Computed values

* AuIn12PtSr2 (I4/mmm, no. 139): DFT (PBEsol) cell volume V 825.1 Å³, number of formula units Z 2, volume per atom 25.79 Å³
* Cd3SSe3Sn (R3m, no. 160): DFT (r2SCAN) cell volume V (hexagonal axes) 561.1 Å³, number of atoms in the cell 24
* Ba2HfS2Te2 (I4/mmm, no. 139): PET-OMat-S (machine-learned potential) cell volume V (14 atoms) 445.5 Å³
* AcCuSeS (P21/c): DFT (r2SCAN) cell volume V (Z = 4) 374.6 Å³
* Li5Al3Si2P2 (P42/nmc): hybrid DFT (HSE06) cell volume V (Z = 2) 398.9 Å³
* In2SnTe (I-42d): hybrid DFT (HSE06) cell volume V (16 atoms) 584.3 Å³, volume per atom 36.52 Å³
* Ir5SiTa2 (Cmc2_1, no. 36): DFT (r2SCAN) cell volume V 476.2 Å³, number of atoms in the cell 32
* B3Ca3LiMgN6 (R-3m, no. 166): DFT (r2SCAN) cell volume V (hexagonal axes) 503.4 Å³, number of formula units Z 3
* HgMgSe4Zn2 (I-42m, no. 121): DFT (r2SCAN) cell volume V 402.5 Å³, number of atoms in the cell 16
* AlCHf2 MAX phase: DFT (r2SCAN) cell volume V 132.4 Å³, number of atoms in the cell 8
* Ag4Ge2Hg2S3Se4Te (P1, no. 1): PET-OMat-S+D3(BJ) (machine-learned potential) cell volume V 404.8 Å³, number of formula units Z 1, volume per atom 25.30 Å³
* V2GaGe2 (Cmce): DFT (r2SCAN) cell volume V 599.6 Å³, number of formula units Z 8
* MgPbS3Se3Sn4 (P2/m, no. 10): vdW-DF2 cell volume V (12 atoms) 344.6 Å³
* C2TaV (P-6m2, no. 187): DFT (PBE) cell volume V 40.66 Å³, number of formula units Z 1
* As2LaPd2 (I4/mmm, no. 139): DFT (r2SCAN) cell volume V 195.9 Å³, number of atoms in the cell 10
* C2TaZr (R-3m, no. 166): r2SCAN-L cell volume V (hexagonal axes, Z = 3) 144.4 Å³